Simulation summary

With r²SCAN+rVV10, we obtain for SnSeS (C2/m) a 50 K vibrational entropy of 12.6 J/(mol K), a 100 K vibrational entropy of 35.7 J/(mol K), a 200 K vibrational entropy of 74.7 J/(mol K), a 298 K vibrational entropy of 101.7 J/(mol K), a 600 K vibrational entropy of 152.1 J/(mol K) and a 1000 K vibrational entropy of 189.9 J/(mol K). Calculations on BaIrRhO6 (P312) (under uniaxial strain of +0.5% in the [0001] direction) with PBEsol+DMFT yield a Sommerfeld parameter γ of 8.136 mJ/(mol K²). Calculations on Y2Ni3AlGe4 (P-4m2) with r²SCAN yield a ΔE_hull of 37 meV atom⁻¹, a cohesive energy per atom of 4.83 eV per atom, a density of states at the Fermi energy of 0.34 per eV per atom, a band-structure Sommerfeld coefficient γ_band of 8.0 mJ/(mol K²) and a mass per unit volume of 6.83 g cm⁻³. Calculations on Zr2PdAu (P4/mmm) with PBEsol+DMFT yield a Sommerfeld parameter γ of 8.848 mJ/(mol K²).